First-principles data

Compound, Theory, Remark, High-frequency dielectric constant, Static dielectric constant κ
amorphous Si65Al30B5 oxynitride with 56% N, r2SCAN+rVV10, a learned potential made the glass, 3.43, 7.71
amorphous Zr90La10 oxynitride with 39% N, r2SCAN+rVV10, a learned potential made the glass, 5.95, 29.9